First-principles data

cubic Sc₃Ti₅Nb₈ (space group Pm3̄m, No. 221) by DFT-r2SCAN -> unit cell volume (Z = 1) 296.6 Å³
monoclinic AgInSn (space group P2/m, No. 10) by DFT-r2SCAN -> unit cell volume 139.0 Å³, number of formula units Z 2, volume per atom 23.17 Å³
orthorhombic HfNbTi₂Si₄ (space group Pmmm, No. 47) by DFT-PBEsol -> unit cell volume 122.1 Å³, number of formula units Z 1, volume per atom 15.26 Å³
monoclinic TlTi₂Cl₆ (space group C2/m, No. 12) by r²SCAN+U+rVV10 -> unit cell volume 499.3 Å³, number of formula units Z 2